DFT results

Q: What does DFT (PBEsol) give for AgPdIn2Bi2 (F222)?
A: The volume of the unit cell (Z = 4) is 548.7 Å³ and the volume per atom is 22.86 Å³.